Simulation summary

According to r²SCAN+rVV10 shifted to the HSE06 gap, Rb3Sc3NpS8 (R-3m) has a refractive index at 589 nm (E ⊥ c) of 2.27 and a refractive index for 589 nm light polarised parallel to the c-axis of 2.09.
According to r²SCAN+U shifted to the HSE06 gap, monoclinic TiFeZnLaO6 (Pc, monoclinic) has a refractive index at 20° from [001] at a wavelength of 589 nm of 2.17, a refractive index at 589 nm for light polarized at 16° to a of 2.22 and a refractive index n along [010] at λ = 589 nm of 2.23.